Calculated properties

Na2Ge2O5 (C2/m) by LDA+U → unit cell volume 229.3 Å³, number of atoms in the cell 18, volume per atom 12.74 Å³
K2CdGeO4 (Pc) by HSE06 → cell volume V 279.5 Å³, number of formula units Z 2
CuZn5O6 (Cm) by PBE → volume of the conventional unit cell (Z = 2) 296.1 Å³
LiHgGaF6 (P-31c) by r2SCAN → unit cell volume 209.5 Å³, number of formula units Z 2, volume per atom 11.64 Å³
SnSe7 (P1) by r2SCAN+rVV10 → volume of the conventional unit cell (48 atoms) 1306 Å³
Au3PdCu4Sn4 (Amm2) by SevenNet-l3i5 (machine-learned potential) → cell volume V (Z = 2) 441.8 Å³
Zr6RuIn (R-3) by MACE-MPA-0 (machine-learned potential) → unit-cell volume (hexagonal axes) 511.9 Å³, number of formula units Z 3
Cr3GeN (Cmcm) by r2SCAN → unit cell volume (Z = 4) 246.0 Å³